r²SCAN+rVV10 gives PbAu7TcSb7F48 [P1] a conventional cell volume of 958.1 Å³ and a number of atoms in the cell of 64.
PET-MAD-S 1.6+D3(BJ) (machine-learned potential) gives ordered Mg0.5Cd0.5Se0.75Te0.25 [C2] a conventional cell volume of 457.4 Å³, a number of atoms in the cell of 16 and a volume per atom of 28.59 Å³.
r²SCAN+rVV10 gives BaNiGa [C2/m] a conventional cell volume (12 atoms) of 317.9 Å³.
r²SCAN predicts that SrZn2SiAs [I4mm] has a conventional cell volume (Z = 2) of 203.0 Å³.
r²SCAN+rVV10 predicts that Mg2InSbO6 [R3] has a conventional cell volume (hexagonal axes) of 335.1 Å³ and a number of atoms in the cell of 30.
GGA-PBEsol gives CaSnTe2 [P4/mmm] a conventional cell volume (Z = 1) of 125.3 Å³ and a volume per atom of 31.32 Å³.
r²SCAN+D3(BJ) predicts that Ca2SnO4 [Fddd] has a conventional cell volume of 851.8 Å³, a number of atoms in the cell of 56 and a volume per atom of 15.21 Å³.
r²SCAN predicts that TlSr2TaO6 [P2_1/c] has a conventional cell volume of 279.8 Å³ and a number of formula units Z of 2.
r²SCAN+rVV10 gives WSbO5 [P1] a conventional cell volume of 362.0 Å³, a number of formula units Z of 4 and a volume per atom of 12.93 Å³.
GGA-PBEsol predicts that NbO2 [Pa-3] has a conventional cell volume of 127.3 Å³ and a number of formula units Z of 4.
PET-OMat-S (machine-learned potential) predicts that HfZr3Ir4Sb4 [P-42m] has a conventional cell volume of 262.8 Å³ and a number of formula units Z of 1.
vdW-DF-cx gives AuAgBr5 [C2/m] (remark: doubtful: it relaxed to a cell whose proportions differ from the given one's by over 8%) a conventional cell volume of 431.1 Å³ and a number of formula units Z of 2.
PET-OMAD-S (machine-learned potential) gives ordered Si0.5Sn0.5 [R-3m] a conventional cell volume (hexagonal axes, 12 atoms) of 322.4 Å³ and a volume per atom of 26.86 Å³.
GGA-PBEsol gives EuAu2Ge2 [I4/mmm] a conventional cell volume (Z = 2) of 201.9 Å³.
r²SCAN+rVV10 predicts that Cd2MnTe3 [Imm2] has a conventional cell volume of 400.8 Å³ and a number of formula units Z of 2.
r²SCAN predicts that BiFeO3 [R3m] (remark: doubtful) has a conventional cell volume (hexagonal axes, 15 atoms) of 198.6 Å³ and a volume per atom of 13.24 Å³.